monoclinic perovskite BiMnO3 [C2/c, no. 15] by DFT-r2SCAN → cell volume V 487.6 Å³, number of atoms in the cell 40
cubic Y3TiPd4Sb4 [P-43m, no. 215] by DFT-r2SCAN → unit cell volume (Z = 1) 273.7 Å³
orthorhombic ZnTeO4 [Pbcn, no. 60] by DFT-r2SCAN → volume of the conventional unit cell 273.1 Å³, number of atoms in the cell 24
orthorhombic Ca3SiO [Pnma, no. 62] by DFT-HSE06 → cell volume V (20 atoms) 417.0 Å³, volume per atom 20.85 Å³
Nb4Cu [Fmmm] by PET-OMat-S (machine-learned potential) → volume of the unit cell (20 atoms) 343.3 Å³
monoclinic MgZnSeTe [Cc, no. 9] by DFT-r2SCAN → volume of the conventional unit cell 442.1 Å³, number of formula units Z 4
tetragonal Y4HfN5 [I4, no. 79] by DFT-r2SCAN → unit cell volume 277.8 Å³, number of formula units Z 2, volume per atom 13.89 Å³
tetragonal LiInS2 [I4/mcm, no. 140] by DFT-PBEsol → volume of the unit cell (Z = 4) 318.5 Å³
trigonal Rb3As2Cl9 [P-3m1, no. 164] by r2SCAN+rVV10 → unit-cell volume 386.8 Å³, number of atoms in the cell 14
monoclinic ZnSiO3 [C2/m, no. 12] by DFT (LDA) → volume of the unit cell 184.0 Å³, number of formula units Z 4
Au3NbTe4 [P2/m] by r2SCAN+rVV10 → unit-cell volume (Z = 1) 209.6 Å³, volume per atom 26.20 Å³
trigonal Mg2Al2Se5 [P-3m1, no. 164] by SevenNet-l3i5+D3(BJ) (machine-learned potential) → cell volume V (9 atoms) 206.5 Å³
L11 PdAg [R-3m] by optB88-vdW → volume of the unit cell (hexagonal axes) 97.57 Å³, number of formula units Z 3, volume per atom 16.26 Å³
orthorhombic Ag3PSe4 [Pmn21, no. 31] by DFT-HSE06 → volume of the conventional unit cell 404.8 Å³, number of atoms in the cell 16
orthorhombic NbOCl2F [Cmcm, no. 63] by r2SCAN+rVV10 → unit cell volume 437.8 Å³, number of atoms in the cell 20, volume per atom 21.89 Å³
orthorhombic Zn3MoN4 [Pmn21, no. 31] by DFT-HSE06 → unit cell volume 195.0 Å³, number of formula units Z 2, volume per atom 12.19 Å³
tetragonal SrMgZn [P4/nmm, no. 129] by rev-vdW-DF2 → unit-cell volume (6 atoms) 166.2 Å³, volume per atom 27.70 Å³
monoclinic Ca3Pd4Ga2 [C2/m, no. 12] by DFT-r2SCAN → unit-cell volume 378.0 Å³, number of formula units Z 2, volume per atom 21.00 Å³
tetragonal CuAgIn2Se4 [I-4, no. 82] by r2SCAN0 → cell volume V (16 atoms) 419.4 Å³
tetragonal Mg5AgIn4 [P4/mmm, no. 123] by DFT-r2SCAN → volume of the unit cell (10 atoms) 218.3 Å³, volume per atom 21.83 Å³
Pd8InSn2 [Immm] by DFT-r2SCAN → unit cell volume 369.5 Å³, number of formula units Z 2
PdSi2 [Fm-3m] by DFT-r2SCAN → unit cell volume 191.8 Å³, number of formula units Z 4
K2InBiBr6 [R3] by DFT-r2SCAN → unit cell volume (hexagonal axes) 1166 Å³, number of atoms in the cell 30
cubic VFe2Be [Fm-3m, no. 225] by DFT-r2SCAN → unit cell volume (Z = 4) 163.4 Å³, volume per atom 10.21 Å³
rhombohedral BaSrF2 [R-3m, no. 166] by PET-MAD-S 1.6 (machine-learned potential) → conventional cell volume (hexagonal axes) 340.9 Å³, number of formula units Z 3
BaY4In3Sn2 [P4/mmm] by DFT-PBE → unit cell volume 287.6 Å³, number of formula units Z 1, volume per atom 28.76 Å³
Y2SrTiO6 [R32] by DFT-PBEsol → unit cell volume (hexagonal axes) 436.4 Å³, number of formula units Z 3
hexagonal Y2AsSb [P63/mmc, no. 194] by DFT-r2SCAN → unit cell volume 220.4 Å³, number of formula units Z 2, volume per atom 27.55 Å³
trigonal CaMg2Sb2 [P-3m1, no. 164] by PET-OMAD-S+D3(BJ) (machine-learned potential) → volume of the conventional unit cell 131.6 Å³, number of atoms in the cell 5
hexagonal Re5B6 [P63/mmc, no. 194] by DFT-r2SCAN → volume of the unit cell 222.0 Å³, number of atoms in the cell 22
cubic MnIrTe [F-43m, no. 216] by optB88-vdW → unit cell volume 242.0 Å³, number of atoms in the cell 12
CaH2 [Fm-3m] by DFT (LDA) → unit cell volume 148.7 Å³, number of atoms in the cell 12